Simulation summary

zinc-blende aluminum arsenide (space group F-43m) / PBE / volume of the unit cell: 188.4 Å³ / number of formula units Z: 4
C2NbSiTa2 (space group I4mm) / r2SCAN / volume of the unit cell: 168.7 Å³ / number of atoms in the cell: 12
α-titanium (space group P63/mmc) / EAM (force field) / volume of the unit cell: 35.73 Å³ / number of atoms in the cell: 2
Sm2Mn4Pt3Al5 (space group Cmcm) / PBE / volume of the unit cell: 969.4 Å³ / number of formula units Z: 4
cubic titanium(IV) sulfide (space group Fd-3m) / LDA / volume of the unit cell (48 atoms): 854.9 Å³ / volume per atom: 17.81 Å³
Al3Co4Si4 (space group I-43m) / PBEsol / volume of the unit cell: 305.6 Å³ / number of formula units Z: 2
CoNiSi4 (space group R-3m) / GFN1-xTB (tight binding) / volume of the unit cell (hexagonal axes, 18 atoms): 255.2 Å³ / volume per atom: 14.18 Å³
Ga5N4P (space group R3m) / PET-MAD-S 1.6 (machine-learned potential) / volume of the unit cell (hexagonal axes, 30 atoms): 385.2 Å³ / volume per atom: 12.84 Å³
AlGeSc (space group I4/mmm) / PET-OMat-S (machine-learned potential) / volume of the unit cell (12 atoms): 218.9 Å³
F3ORbV (space group P4mm) / r2SCAN+rVV10 / volume of the unit cell: 94.20 Å³ / number of formula units Z: 1
HfIrRuSc (space group Imm2) / r2SCAN+SOC / volume of the unit cell (8 atoms): 133.8 Å³
Ti2Sb (space group P63/mmc) / PBEsol / volume of the unit cell (6 atoms): 105.7 Å³